Calculated properties

formula	symmetry	functional	result
NaPuO(PO₄)	C2/c, No. 15	r²SCAN+U	average QTAIM atomic volume of Na 9.7 Å³; average QTAIM atomic volume of Pu 16.5 Å³; average QTAIM atomic volume of P 2.9 Å³; average QTAIM atomic volume of O 17.4 Å³
C₁₂H₈Br₂O₄S₂	C2/c, No. 15	r²SCAN+rVV10	average QTAIM atomic volume of C 8.5 Å³; average QTAIM atomic volume of H 6.6 Å³; average QTAIM atomic volume of O 14.3 Å³; average QTAIM atomic volume of S 24.0 Å³; average QTAIM atomic volume of Br 32.9 Å³
HfIrPdZn	I4̄m2, No. 119	DFT-r2SCAN	average QTAIM atomic volume of Hf 12.1 Å³; average QTAIM atomic volume of Ir 21.1 Å³; average QTAIM atomic volume of Pd 17.3 Å³; average QTAIM atomic volume of Zn 11.9 Å³
LaSe₂	P2₁/c, No. 14	r²SCAN+rVV10	average QTAIM atomic volume of La 21.0 Å³; average QTAIM atomic volume of Se 28.5 Å³
CeNi₂Al₅	Immm, No. 71	DFT-r2SCAN	average QTAIM atomic volume of Ce 21.5 Å³; average QTAIM atomic volume of Ni 28.5 Å³; average QTAIM atomic volume of Al 10.9 Å³
Sr₂Pt₄InAl₃	P4̄m2, No. 115	DFT-r2SCAN	average QTAIM atomic volume of Sr 17.9 Å³; average QTAIM atomic volume of Pt 31.5 Å³; average QTAIM atomic volume of In 19.3 Å³; average QTAIM atomic volume of Al 8.2 Å³
Ba₃ThZr₂O₉	P3̄m1, No. 164	DFT-r2SCAN	average QTAIM atomic volume of Ba 24.1 Å³; average QTAIM atomic volume of Th 17.0 Å³; average QTAIM atomic volume of Zr 9.9 Å³; average QTAIM atomic volume of O 14.9 Å³
Mg₂Zn₃Al	R3̄m, No. 166	DFT-r2SCAN	average QTAIM atomic volume of Mg 6.7 Å³; average QTAIM atomic volume of Zn 22.7 Å³; average QTAIM atomic volume of Al 18.5 Å³
Sr₂IrAl₃	P6₃/mmc, No. 194	DFT-r2SCAN	average QTAIM atomic volume of Sr 18.7 Å³; average QTAIM atomic volume of Ir 38.7 Å³; average QTAIM atomic volume of Al 18.3 Å³
VMnRu₂	P4/mmm, No. 123	DFT-r2SCAN	average QTAIM atomic volume of V 9.3 Å³; average QTAIM atomic volume of Mn 10.1 Å³; average QTAIM atomic volume of Ru 17.1 Å³
Sr3Au2Bi2	C2/m	r²SCAN+rVV10	average QTAIM atomic volume of Sr 20.7 Å³; average QTAIM atomic volume of Au 31.1 Å³; average QTAIM atomic volume of Bi 46.6 Å³
Mg2Zr2Pd3	R3m	DFT-r2SCAN	average QTAIM atomic volume of Mg 6.5 Å³; average QTAIM atomic volume of Zr 16.1 Å³; average QTAIM atomic volume of Pd 29.2 Å³
Zr6CoPd	I4/mmm	DFT-r2SCAN	average QTAIM atomic volume of Zr 19.8 Å³; average QTAIM atomic volume of Co 19.8 Å³; average QTAIM atomic volume of Pd 23.3 Å³
BaPdPtAl	R3m, No. 160	DFT-r2SCAN	average QTAIM atomic volume of Ba 27.8 Å³; average QTAIM atomic volume of Pd 25.8 Å³; average QTAIM atomic volume of Pt 30.7 Å³; average QTAIM atomic volume of Al 10.0 Å³
CoP₂	P2₁/c, No. 14	DFT-r2SCAN	average QTAIM atomic volume of Co 9.8 Å³; average QTAIM atomic volume of P 14.5 Å³
Fe₂GaO₄	C2/c, No. 15	r²SCAN+U	average QTAIM atomic volume of Fe 8.1 Å³; average QTAIM atomic volume of Ga 8.9 Å³; average QTAIM atomic volume of O 12.3 Å³
LiGdP₄O₁₂	C2/c, No. 15	DFT-r2SCAN	average QTAIM atomic volume of Li 3.1 Å³; average QTAIM atomic volume of Gd 14.2 Å³; average QTAIM atomic volume of P 2.8 Å³; average QTAIM atomic volume of O 16.1 Å³
Cs₆Au₂OCl₂	C2/m, No. 12	r²SCAN+rVV10	average QTAIM atomic volume of Cs 39.0 Å³; average QTAIM atomic volume of Au 50.5 Å³; average QTAIM atomic volume of O 20.1 Å³; average QTAIM atomic volume of Cl 38.1 Å³
SrAgScS₃	P2₁/m, No. 11	DFT-r2SCAN	average QTAIM atomic volume of Ag 17.8 Å³; average QTAIM atomic volume of Sr 18.8 Å³; average QTAIM atomic volume of Sc 10.3 Å³; average QTAIM atomic volume of S 28.0 Å³
Ta2PdSe2S4	C2/m	r²SCAN+rVV10	average QTAIM atomic volume of Pd 17.8 Å³; average QTAIM atomic volume of Ta 12.1 Å³; average QTAIM atomic volume of Se 25.4 Å³; average QTAIM atomic volume of S 22.7 Å³
Cs₂CaTe₂	Ibam, No. 72	r²SCAN+rVV10	average QTAIM atomic volume of Cs 44.5 Å³; average QTAIM atomic volume of Ca 16.0 Å³; average QTAIM atomic volume of Te 66.4 Å³
MoB2	P63/mmc	DFT-r2SCAN	average QTAIM atomic volume of Mo 12.1 Å³; average QTAIM atomic volume of B 7.6 Å³
HfCo₄Sn	F4̄3m, No. 216	DFT-r2SCAN	average QTAIM atomic volume of Hf 13.2 Å³; average QTAIM atomic volume of Co 12.7 Å³; average QTAIM atomic volume of Sn 18.5 Å³
CePtSn	Pnma	DFT-r2SCAN	average QTAIM atomic volume of Ce 21.0 Å³; average QTAIM atomic volume of Pt 26.9 Å³; average QTAIM atomic volume of Sn 22.2 Å³